Computed values

Compound & Symmetry & Method & Result \\
\hline
CeNi₂As₂ (cerium nickel arsenide) & No. 139 & PET-OMat-S (machine-learned potential) & unit cell volume (10 atoms) 167.3 Å³ \\
YC₄ (yttrium carbide) & No. 55 & GGA-PBE & conventional cell volume 204.8 Å³; number of atoms in the cell 20 \\
ordered Sn₀.₅Ge₀.₅O₂ & No. 113 & r²SCAN & unit cell volume (12 atoms) 127.8 Å³ \\
Ti-Nb-In compound Ti₂NbIn & No. 225 & rMS-RPBEl & volume of the conventional unit cell 288.0 Å³; number of formula units Z 4; volume per atom 18.00 Å³ \\